Formula & Symmetry & Method & Unit-cell volume (hexagonal axes) [Å³] & Number of formula units Z \\
\hline
Au$_{2}$GeSb & No. 166 & GGA-PBEsol & 247.5 & 3 \\